First-principles data

r²SCAN+rVV10 run on C₂₄H₁₆Cu₂FeI₄N₈ in P1̄, No. 2 finished: B0 = 20 GPa